With r2SCAN, we obtain for cubic HfOS (hafnium oxysulfide) [No. 198] a largest longitudinal component of the piezoelectric stress tensor in any direction of 0.72 C/m², an effective d33 along the optimum direction of 5.5 pC/N, a highest piezoelectric d constant for shear deformation of 9.4 pC/N, a hydrostatic d coefficient magnitude of 0.0 pC/N, a highest longitudinal piezoelectric coefficient g of 38.4 mV m/N and a largest electromechanical coupling k_t² of 1.6 %.
Calculations on interstitial Y in Y2OS2 [P21/c] with r2SCAN with HSE06 band edges (remark: further charges may be stable) yield a (2+/3+) triple donor level above the valence band of 1.77 eV, a (2+/3+) triple donor level below the conduction band of 1.81 eV, a (1+/2+) double donor level above the valence band of 2.59 eV, a (1+/2+) double donor level below the conduction band of 0.99 eV, a (0/1+) donor level above the valence band of 2.95 eV and a donor ionization energy (0/1+) of 0.63 eV.
With the study of adsorption in HSE06 (starting from r2SCAN+rVV10's structures), we obtain for the (10-10) wurtzite magnesium telluride surface an adsorption energy E_ads of CO calculated with the HSE06 hybrid functional of -0.37 eV.
With r2SCAN, we obtain for orthorhombic Ti3SiO [No. 63] a theoretical density of 4.81 g cm⁻³, a ΔE vs. competing phases of -15 meV per atom, an E_coh of 5.90 eV/atom and a density of states at the Fermi energy of 0.38 per eV per atom.
With PBEsol, we obtain for triclinic Cu2ZnSnS3Se [No. 1] (-1% axial strain in the [010] direction) a cell volume per atom of 20 Å^3/atom.
With PBEsol, we obtain for the (01-13) trigonal Li5Ga2Al2 surface [No. 164] a WF of 4.0 eV.
Calculations on Hg2CdSe2S [Cmc21] with r2SCAN+rVV10 yield a vibrational free energy at 50 K of 20 meV per atom, a vibrational free energy at 100 K of 11 meV per atom, a vibrational free energy at 200 K of -21 meV per atom, a vibrational free energy at 298 K of -64 meV per atom, a vibrational free energy at 600 K of -239 meV per atom and a vibrational free energy at 1000 K of -532 meV per atom.
With r2SCAN, we obtain for trigonal Rb2RhF6 [No. 164] an rms thermal displacement of Rb atoms parallel to c at 298 K of 0.149 Å, a root mean square atomic displacement (Rb, ⊥ c, 298 K) of 0.135 Å, an rms thermal displacement of Rh atoms parallel to c at 298 K of 0.117 Å, a root mean square atomic displacement (Rh, ⊥ c, 298 K) of 0.107 Å, an rms thermal displacement of F atoms parallel to c at 298 K of 0.156 Å and a root mean square atomic displacement (F, ⊥ c, 298 K) of 0.149 Å.
Calculations on monoclinic K2LuAlO4 [No. 10] with r2SCAN yield a harmonic average of the effective mass of holes over crystal directions of 1.425 m₀.
With r2SCAN+rVV10, we obtain for monoclinic Tl2Np2ZrSe6 [No. 12] a Np-projected spin moment magnitude from a calculation with spin-orbit coupling of 3.54 Bohr magnetons and a total spin moment M_spin with spin–orbit coupling (SOC) of 7.75 μB per formula unit.
Calculations on tetragonal TmNi4As2 [No. 136] with r2SCAN yield an unscreened intraband plasma energy of 2.98 eV, a smallest principal Drude plasma energy ħω_p of 2.57 eV, a lowest plasmon excitation energy of 19.01 eV, a −Re(ε)/Im(ε) at a wavelength of 633 nm of 0.15, a total solar absorptance of an opaque surface of 43 % and a fraction of daylight transmitted by a 10-nm-thick film of 34 %.
Calculations on rhombohedral ordered Ga0.2Al0.8Sb0.4As0.6 [No. 160] with PET-OMat-S (machine-learned potential) yield a lowest Γ-point phonon frequency excluding acoustic modes (imaginary reported as negative) of 39.37 cm⁻¹.
Calculations on hexagonal Ba3In2Al3 [No. 194] with r2SCAN yield a magnitude of CQ(Al) of 2.77 MHz and a highest Al NQR frequency of 0.768 MHz.
Calculations on Cu vacancy in BaCu2O2 [I41/amd] with r2SCAN with HSE06 band edges (remark: further charges may be stable) yield a number of unpaired electrons (q = 0) of 1 and a number of unpaired electrons (q = -1) of 0.00.
With PBEsol, we obtain for tetragonal LuGe2NbO8 [No. 82] a c33 of 286.8 GPa, a c44 of 59.98 GPa, a νH of 0.333, a vL (polycrystal) of 6.621 km s⁻¹, a polycrystalline shear wave velocity of 3.312 km s⁻¹ and an elastic-constant Debye temperature TD of 507.4 K.
With r2SCAN+rVV10, we obtain for triclinic YPS4 (yttrium thiophosphate) [No. 2] (temperature: 300 K) a median velocity of phonons carrying heat along the best-conducting direction of 2.0 km s⁻¹ and a median τ of heat-carrying phonons along the κ_max direction of 12 ps.
Calculations on monolayer MoS2 on Al(100) with r2SCAN+rVV10 yield an unrelaxed work of separation W_sep of 0.480 J/m^2, an out-of-plane spacing between the 2D layer and the electrode of 2.717 Å, a work function Φ of the contact of 4.399 eV and a change in vacuum level upon adsorption of the 2D material of 0.319 eV.
Calculations on triclinic FeP4O11 (iron(II) ultraphosphate) [No. 2] with r2SCAN+U yield a stiffness matrix element C44 of 30.9 GPa, a stiffness matrix element C55 of 30.3 GPa, a stiffness matrix element C66 of 20.4 GPa, a stiffness matrix element C14 of 2.0 GPa, a stiffness matrix element C15 of -0.6 GPa and a stiffness matrix element C16 of -2.7 GPa.
Calculations on monoclinic BaPtAuSb2 [No. 11] with r2SCAN+rVV10 yield a density of states at the Fermi energy of 0.31 per eV per atom.
Calculations on monoclinic Sr2SnF8 [No. 12] with r2SCAN yield a cell volume per atom of 16 Å^3/atom.
Calculations on Nb2Pd9Cu [P4/mmm] with r2SCAN yield an incompressibility of 196 GPa.
Calculations on tetragonal CaPd4SnP2 [No. 123] with r2SCAN yield a ΔHf of -0.7 eV/atom.
With r2SCAN+rVV10, we obtain for monoclinic BiPdCl6 [No. 12] an E_hull of 106 meV per atom, an E_coh of 2.70 eV/atom, a theoretical density of 3.75 g cm⁻³ and a formation energy with SOC of -0.787 eV/atom.
Calculations on monoclinic ZrNb2VN4 [No. 10] (antiferromagnetic order between adjacent (100) planes) with HSE06 yield a calculated band gap of 0.0 eV.